Calculated properties

r²SCAN+rVV10 run on Sr₂GeTe₂S₂ (space group P2₁/m) finished: cell volume (Z = 2) = 402.1 Å³
PET-OMat-S (machine-learned potential) run on AlRhRuW (space group P4mm) finished: unit cell volume (4 atoms) = 57.05 Å³
LDA run on Mg2Y3Al (space group P-3m1) finished: cell volume V = 144.3 Å³, number of formula units Z = 1
r2SCAN run on GaLaIn (space group P-62m) finished: cell volume (9 atoms) = 232.4 Å³
LDA run on elemental potassium (K) (space group Fm-3m) finished: volume of the conventional unit cell (4 atoms) = 228.1 Å³
PET-OMat-S (machine-learned potential) run on fcc titanium finished: conventional cell volume (4 atoms) = 68.91 Å³, volume per atom = 17.23 Å³
r²SCAN+SOC run on Ga₃Zn₃Hf (space group R-3m) finished: cell volume V (hexagonal axes) = 371.3 Å³, number of atoms in the cell = 21
PBE run on tausonite (strontium titanium trioxide) finished: cell volume = 61.00 Å³, number of atoms in the cell = 5
r²SCAN+rVV10 run on CuCo₃TaAs₄ (space group P2₁/m) finished: cell volume V = 1006 Å³, number of formula units Z = 8
r2SCAN run on ZnLaSi (space group I4₁md) finished: unit cell volume = 269.9 Å³, number of formula units Z = 4
PET-OMat-S (machine-learned potential) run on Al₄InN₂As₃ (space group R3m) finished: conventional cell volume (hexagonal axes) = 571.4 Å³, number of formula units Z = 3
r2SCAN run on PdSrGe₂ (space group Cmcm) finished: cell volume = 347.7 Å³, number of formula units Z = 4
PBEsol run on CaHfSb2 (space group Cm) finished: volume of the conventional unit cell (8 atoms) = 218.5 Å³
PET-MAD-S 1.6 (machine-learned potential) run on Ag2CdSnBr6 (space group R3) finished: volume of the unit cell (hexagonal axes, 30 atoms) = 886.1 Å³
vdW-DF3-opt1 run on MoNbTa₂P₄ (space group P3m1) finished: unit-cell volume (8 atoms) = 123.2 Å³, volume per atom = 15.40 Å³
HSEsol run on HgAgRbTe₂ (space group P3m1) finished: volume of the unit cell (5 atoms) = 166.4 Å³
PBEsol run on ZnHg₂Pb₃S₆ (space group P3m1) finished: cell volume (12 atoms) = 336.3 Å³
PBEsol run on IrSi (space group P213) finished: conventional cell volume (8 atoms) = 105.8 Å³
SCAN run on HfLaAs (space group P4/nmm) finished: unit cell volume = 144.5 Å³, number of formula units Z = 2
HSEsol run on TiZnCuCsSe₄ (space group Ama2) finished: volume of the conventional unit cell (Z = 4) = 886.7 Å³
r2SCAN run on Pu₃NiTl₂O₁₂ (space group C2/m) finished: cell volume V (36 atoms) = 601.2 Å³, volume per atom = 16.70 Å³
r²SCAN+U run on WInLiF₆ (space group C2/c) finished: unit cell volume = 592.2 Å³, number of atoms in the cell = 36
r²SCAN+U run on Cr₈Tl₄O₂₅ (space group P1) finished: cell volume V = 585.7 Å³, number of formula units Z = 1
r²SCAN+rVV10 run on YRbS₂ (space group R-3m) finished: cell volume V (hexagonal axes) = 323.8 Å³, number of atoms in the cell = 12
BEEF-vdW run on alpha-stannous selenide (space group Pnma) finished: unit cell volume (Z = 4) = 240.3 Å³, volume per atom = 30.04 Å³
r2SCAN run on InPdSb (space group Fmmm) finished: conventional cell volume = 508.2 Å³, number of formula units Z = 8
WC run on Cs2KZrOBr5 (space group I4mm) finished: conventional cell volume (20 atoms) = 691.1 Å³
PBEsol run on MgAg2GeSe4 (space group Aem2) finished: unit cell volume (32 atoms) = 816.0 Å³
LDA run on Al₄GaScN₆ (space group Cm) finished: unit-cell volume = 261.4 Å³, number of formula units Z = 2
PBEsol run on Cu₃Sr (space group R-3m) finished: cell volume V (hexagonal axes) = 232.0 Å³, number of formula units Z = 3
r²SCAN+D3(BJ) run on Bi₂Sb₄Se₉ (space group P-1) finished: volume of the conventional unit cell = 416.8 Å³, number of formula units Z = 1
r2SCAN run on AlCrMn (space group P4/nmm) finished: cell volume = 70.97 Å³, number of formula units Z = 2